PET-OMAD-S (machine-learned potential) gives Pb4SSe3 (space group Imma) a cell volume V of 888.8 Å³, a number of formula units Z of 4 and a volume per atom of 27.77 Å³. r2SCAN predicts that CuMn2IO6 (space group R3) has a cell volume V (hexagonal axes) of 343.9 Å³ and a number of formula units Z of 3. r2SCAN gives SrNb2O6 (space group C2/m) a cell volume V (18 atoms) of 265.0 Å³. r2SCAN predicts that HfRhPdCu (space group Pmmm) has a cell volume V of 59.40 Å³ and a number of atoms in the cell of 4. r2SCAN predicts that MnRuIrGa (space group F-43m) has a cell volume V of 216.6 Å³, a number of formula units Z of 4 and a volume per atom of 13.54 Å³. PBE predicts that TaNbSb2 (space group Imm2) has a cell volume V of 171.3 Å³ and a number of formula units Z of 2. PBEsol+D3(BJ) gives Sr3SSe2 (space group P-3m1) a cell volume V of 166.1 Å³ and a number of formula units Z of 1. optB86b-vdW predicts that Sr2IrZn (space group R3m) has a cell volume V (hexagonal axes, Z = 3) of 379.6 Å³ and a volume per atom of 31.63 Å³.